First-principles data

crystal  symmetry  case  method  remark  result
K4IrAgSn9  Fmm2, no. 42  -  Slack's formula on r2SCAN+rVV10's elastic constants  -  lattice thermal conductivity estimated with the Slack equation at 300 K 0.1 W/m·K
Nb2SeS  Pmm2  1 + 1 superlattice  PET-OMat-S (machine-learned potential)  -  average volume per atom 17 Å³ per atom
ordered HgSe0.5Te0.5  Pmn21, no. 31  (100) face, d_slab = 6.7 Å  mBEEF  -  surface energy 0.1 J/m^2
Cs2AgCl3  Pnma, no. 62  -  r2SCAN+rVV10  -  dE_g/dP 96.9 meV/GPa; calculated volume deformation potential of the band gap aV -1.84 eV; calculated dE_g^dir/d ln V -1.84 eV; bulk modulus 18.9 GPa
AgPd4O8  C2/m, no. 12  -  r2SCAN  -  ΔEf -0.4 eV atom⁻¹
η-Fe2C  -  -  r2SCAN  -  vibrational Helmholtz free energy at 50 K 63 meV per atom; vibrational Helmholtz free energy at 100 K 62 meV per atom; vibrational Helmholtz free energy at 200 K 53 meV per atom; vibrational Helmholtz free energy at 298 K 36 meV per atom; vibrational Helmholtz free energy at 600 K -53 meV per atom; vibrational Helmholtz free energy at 1000 K -226 meV per atom
Cu2CdIn2Se5  Cm, no. 8  -  MACE-MPA-0+D3(BJ) (machine-learned potential)  -  bulk elastic modulus 57 GPa
amorphous GeO2  -  Ru on Ge's site, mean over sites  HSE06  this method failed its lab check; a learned potential made the glass  ε(+2/+1) − Ev 0.84 eV; Ec − ε(+2/+1) 4.38 eV; ε(+1/0) − Ev 2.32 eV; Ec − ε(+1/0) 2.90 eV; ε(0/−1) − Ev 3.99 eV; Ec − ε(0/−1) 1.24 eV
La2Si3O9  P63/m  -  r2SCAN  -  electron Fröhlich parameter αe 5.05; Eb (electron polaron) 329 meV; electron polaron mass 9.0 m0; hole Fröhlich parameter αh 6.85; average LO phonon energy 60 meV
Hf2Fe2Ir2AlGa  P-4m2  1 + 1 superlattice  HSE06  -  calculated Eg 1.3 eV
Hf4C3S  R-3m  -  r2SCAN  metallic, and in good metals electrons carry most of the heat  ratio of bulk modulus to shear modulus 1.44; speed of longitudinal sound waves 5.75 km/s; vt 3.45 km/s; Debye velocity 3.82 km/s; Debye temperature θD 474 K; κL,min 1.2 W/m·K
LaCoN3  C2/m, no. 12  -  r2SCAN  -  La 5d PDOS per atom integrated over occupied states 1.5; centre of gravity of the occupied La 5d states with respect to the top of the valence band -3.21 eV; La 4f PDOS per atom integrated over occupied states 0.2; centre of gravity of the occupied La 4f states with respect to the top of the valence band -2.28 eV; Co 3d PDOS per atom integrated over occupied states 7.5; centre of gravity of the occupied Co 3d states with respect to the top of the valence band -1.93 eV
KIO2F2  Pca21, no. 29  -  r2SCAN  -  position of the strongest infrared absorption band 792 cm⁻¹; intensity of the strongest IR band 401 km/mol; total infrared absorption intensity 1839 km/mol; maximum polar-mode LO frequency ωLO 858 cm⁻¹
BaAg2GeSe2S2  C2, no. 5  -  r2SCAN and r2SCAN+rVV10  -  maximum Pockels coefficient r_max 4.36 pm/V; max. electro-optic FOM (n³r) 74.1 pm/V; max. EO figure of merit n³r/εr (εr parallel to the field) 5.99 pm/V
YMgZnGa  F-43m  -  r2SCAN  -  average volume per atom 20 Å³ per atom
V3SIBr6  Cm  -  r2SCAN+U+rVV10  -  S local moment -0.11 μB; I local moment -0.04 μB
Ni2CuAl3  Cmmm, no. 65  20 GPa  PBEsol  -  lowest zone-center optical phonon frequency (negative if imaginary) 99.29 cm⁻¹
Sr2Np2N5  Ima2, no. 46  -  r2SCAN  -  energy above the hull (EAH) 0.0 meV per atom; energy of cohesion 5.33 eV atom⁻¹; crystallographic density Dx 8.00 g/cm³; formation energy per atom including spin-orbit coupling -1.338 eV atom⁻¹
Hf5Ru4Al  P4/mmm, no. 123  -  r2SCAN  -  N(EF) including spin-orbit coupling 0.49 per eV per atom; E_coh with spin-orbit coupling 6.54 eV atom⁻¹
Cu2ZnSnS4  P-42c  electrons  HSE06+SOC  -  S (900 K, doping 1e+18 cm⁻³) -440 uV/K; S (900 K, doping 1e+19 cm⁻³) -252 uV/K; S (900 K, doping 1e+20 cm⁻³) -124 uV/K
MgZnS2  P-4m2  temperature: 300  Boltzmann equation in PET-MAD, on a structure that the potential relaxed and DFT didn't  -  wave-like tunneling fraction of κL at 300 K from the Boltzmann transport equation with a machine learning potential 0.33 %; Γ_4ph/Γ_total of heat-carrying modes (300 K, BTE, ML potential) 9.0 %; thermal-conductivity-weighted median phonon mean free path at 300 K from the BTE with a machine-learning interatomic potential 109.4 nm; 300 K lattice thermal conductivity (LTC) along a from the Peierls–Boltzmann equation using a machine-learned potential 22.46 W/m·K; κph,b (300 K, MLIP + BTE) 22.46 W/m·K; c-axis phonon thermal conductivity κph at T = 300 K (Boltzmann transport equation, MLFF) 17.16 W/m·K
VCuSn4  P4/mcc, no. 124  -  r2SCAN  The state that began with all its spins parallel has lost its moments, and lies 46 meV per spin above this order in r2SCAN, which is far less than parallel spins do in the model. So its spins don't follow the model, and none of these values can be relied on  TN 872 K; mean-field critical temperature 1270 K; paramagnetic Curie temperature θp -987 K; spin-wave bandwidth 423 meV; maximum magnon velocity 170 km/s
TiSe  Pnma, no. 62  -  r2SCAN  -  rms atomic displacement of titanium per Cartesian direction at 0 K 0.043 angstrom; rms atomic displacement of selenium per Cartesian direction at 0 K 0.038 angstrom
Cu3GaAl2Se6  C2, no. 5  -  r2SCAN  -  modulus of rigidity 31.7 GPa; Young's modulus (Y) 82.9 GPa; Poisson's ratio σ 0.31; crystallographic density Dx 5.03 g/cm³; bulk modulus 71.2 GPa; elastic anisotropy (universal index) 0.77
film of orthorhombic SiSe2(110) on orthorhombic SrHfO3(010)  -  -  r2SCAN+rVV10  -  W_sep 0.35 J/m^2; shortest film–substrate distance 2.98 angstrom; interface dipole potential -0.30 eV
Mg2In9Bi  P4/mmm, no. 123  -  r2SCAN  -  average volume per atom 26 Å³ per atom
V4W2Ga3C3  C2/c, no. 15  -  r2SCAN  -  W-site Vzz 7.05 ×10²¹ V/m²; W quadrupolar asymmetry parameter ηQ 0.01
Zr4CoZn  P4/mcc, no. 124  -  r2SCAN  -  d ln μ/d ln V of the magnetic moment μ 1.51; bulk modulus 105 GPa
CaVAs2O7  P21/c  -  r2SCAN+U shifted to the HSE06 gap  -  n(589 nm) at 7° from the a axis 1.84; real part of the refractive index for E ∥ b at 589 nm 1.90; index of refraction at 589 nm almost perpendicular to the ab-plane 1.91
FeVO4·H2O  P-1, no. 2  (1-10) face, top layer H (out of H2O), then OH (out of H2O) and O  r2SCAN+U  -  surface energy 0.4 J/m^2
YCuOSe  P4/nmm, no. 129  vanadium substitutional on Cu  HSE06  -  ε(+2/+1) − Ev 0.38 eV; Ec − ε(+2/+1) 2.05 eV; ε(+1/0) − Ev 1.52 eV; Ec − ε(+1/0) 0.91 eV; ε(0/−1) − Ev 1.93 eV; Ec − ε(0/−1) 0.50 eV
Sr2Fe(CN)2  Ibam, no. 72  -  r2SCAN shifted to the HSE06 gap  -  refractive index along the a axis at 589 nm 4.01; real part of the refractive index for E ∥ b at 589 nm 2.93; real part of the refractive index for E ∥ c at 589 nm 4.38